Sc2Ni3Al (space group P63/mmc) / r²SCAN / bulk elastic modulus: 137 GPa
Ta2Ga (space group P42/mnm) / r²SCAN / crystallographic density D_x: 14.29 g/cm3 / decomposition energy (negative if stable): 32 meV/atom / cohesion energy: 6.53 eV per atom / D(E_F): 0.47 per eV per atom